Calculated properties

Calculations on O (Cmcm) with SCAN+rVV10 yield a cell volume of 86.99 Å³ and a number of atoms in the cell of 8.

Calculations on NaLiHfF₆ (P312) with DFT (PBEsol) yield a cell volume of 110.8 Å³ and a number of atoms in the cell of 9.

With DFT (r2SCAN), we obtain for ThRu4Sb2As10 (C2/m) a cell volume (34 atoms) of 652.5 Å³.

Calculations on Ba₂BiCoO₆ (P4₂/mnm) with r2SCAN+U yield a cell volume (20 atoms) of 281.2 Å³.

Calculations on Ti₂WCu (P4/mmm) with EAM (force field) (remark: doubtful: it relaxed to a cell whose proportions differ from the given one's by over 8%) yield a cell volume (Z = 1) of 63.37 Å³ and a volume per atom of 15.84 Å³.

Calculations on SrPd₃Cu₂ (P6/mmm) with BEEF-vdW yield a cell volume (6 atoms) of 111.2 Å³ and a volume per atom of 18.54 Å³.

With r2SCAN+rVV10, we obtain for Cs2Br3Cl3 (P21/m) a cell volume (16 atoms) of 554.2 Å³.

With DFT (r2SCAN), we obtain for SrTeO₃ (C2) a cell volume (Z = 24) of 2166 Å³.

Calculations on SrZnSb₂ (I4/mmm) with DFT (r2SCAN) yield a cell volume (16 atoms) of 448.0 Å³.

With DFT (PBEsol), we obtain for Mo₂ZrCN₂ (I4/mmm) a cell volume (Z = 2) of 128.6 Å³.

With r2SCAN+rVV10, we obtain for La₆Si₂Te₃Se (C2/m) a cell volume of 763.9 Å³, a number of formula units Z of 2 and a volume per atom of 31.83 Å³.

With SevenNet-l3i5 (machine-learned potential), we obtain for In₂GaAlP₄ (R3m) a cell volume (hexagonal axes) of 563.8 Å³ and a number of formula units Z of 3.